Compound; Symmetry; Theory; Result
Ti2NbSi2; #127; r²SCAN; "plasma frequency along the a axis 3.3 eV; plasma frequency ωp along c 3.9 eV"
YVB4; #55; PBEsol; "plasma energy ħω_p 1.8 eV; RMS Fermi speed 0.27 ×10⁶ m/s; electronic density of states N(EF) for both spin directions 0.16 per eV per atom; Eliashberg coupling constant λ 0.13; transport electron-phonon coupling constant 0.14; λtr-weighted median phonon energy 44 meV"
ScCrRh4Al2; #123; PBEsol; "plasma frequency per spin channel 1.2 eV; Fermi-level DOS for each spin direction 0.28 per eV per atom; electron-phonon coupling strength for carriers of either spin 0.27; transport EPC parameter in each spin channel 0.26"
C15 ZrZn2; -; PBEsol; "Drude plasma energy ħω_p in the majority-spin channel 2.5 eV; Fermi-level DOS of majority-spin electrons 0.14 per eV per atom; majority-spin electron–phonon coupling constant λ 0.25; electron–phonon transport coupling constant λtr for majority-spin carriers 0.26; ωp for minority-spin electrons 2.9 eV; minority-spin density of states at the Fermi level 0.61 per eV per atom"